First-principles data

formula; space group; method; unit cell volume [Å³]; number of formula units Z
ZrWGe (zirconium tungsten germanide); P-62m, hexagonal; DFT-PBEsol; 153.4; 3